DFT (PBEsol) gives LiNaCo2O4 (lithium sodium cobalt oxide) [C2/m] a volume of the conventional unit cell (16 atoms) of 138.3 Å³.
Tersoff (force field) predicts that wurtzite GaN [P63mc] has a volume of the unit cell of 45.52 Å³, a number of atoms in the cell of 4 and a volume per atom of 11.38 Å³.
vdW-DF2 predicts that NiO (nickel oxide) [P4/nmm] has a cell volume (Z = 2) of 47.89 Å³.
r²SCAN+U predicts that RbGaCrF4 (rubidium gallium chromium fluoride) [Cm] has a cell volume V (14 atoms) of 261.8 Å³ and a volume per atom of 18.70 Å³.
r2SCAN meta-GGA predicts that B2 AgLa has a unit-cell volume of 55.70 Å³ and a number of atoms in the cell of 2.
DFT (PBEsol) predicts that Co2B (cobalt boride) [I4/mcm] has a cell volume of 100.3 Å³ and a number of atoms in the cell of 12.
PBE+D3(BJ) predicts that 1T-TaSe2 [P-3m1] has a volume of the unit cell of 62.97 Å³ and a number of formula units Z of 1.
PET-OMat-S+D3(BJ) (machine-learned potential) gives AlIn4As2Sb3 [R3m] a volume of the unit cell (hexagonal axes) of 936.8 Å³, a number of atoms in the cell of 30 and a volume per atom of 31.23 Å³.